F2MnO [C2/c, no. 15] was studied in r2SCAN+U, where its net magnetic moment equals 0.8 μB per atom.
AlCuLi2P2 [P-4m2, no. 115] was studied in r2SCAN+rVV10, where its density equals 3.13 g/cm³, its energy above competing phases equals 45 meV/atom and its cohesive energy equals 3.66 eV/atom.
Within r2SCAN+U, Co3Mn4O8 [R-3m, no. 166] is found to have a volume of 11 Å³ per atom.
BaBeLa2O5 [I4/mcm, no. 140] was studied in DFT-PBEsol, where its density equals 6.79 g/cm³.
Within optB86b-vdW, BaPdSe3Zr [Cmcm, no. 63] is found to have a density of 6.66 g/cm³ and an energy above competing phases of 38 meV/atom.
Within DFT-PBE, C5W4Zr [R-3m, no. 166] is found to have a density of 13.56 g/cm³, a cohesive energy of 8.12 eV/atom and a states at Fermi level of 0.20 per eV per atom.
Within HSE06@PBE, LiNaO6Ta2 [R3, no. 146] is found to have a calculated band gap of 5.2 eV.
Within DFT (r2SCAN), Sc3Ni2CuAl3 [P-6] is found to have a density of 4.58 g/cm³, a cohesive energy of 4.61 eV/atom and a states at Fermi level of 0.67 per eV per atom.